First-principles data

Formula  Space group  Functional  Remark  Magnetic moment [μB/formula unit]
monoclinic CuAg3Co2  P2/m  PBEsol  another spin order may be lower  3.37